Calculated properties

Mg₆Rh₂Ag [P3̄m1] was studied in r2SCAN meta-GGA, where its modulus of rigidity equals 26.9 GPa, its Young's modulus E equals 72.4 GPa, its Poisson coefficient equals 0.34, its theoretical density equals 4.93 g/cm^3, its bulk modulus equals 77.2 GPa and its universal elastic anisotropy index equals 5.4.